Calculated properties

r²SCAN+rVV10 run on Cd2TeSe (I-42d) finished: bulk over shear modulus = 3.42, longitudinal sound speed = 3.42 km/s, transverse sound speed = 1.57 km/s, mean sound speed = 1.77 km/s, Debye temperature = 167 K, minimum lattice thermal conductivity = 0.37 W/(m K)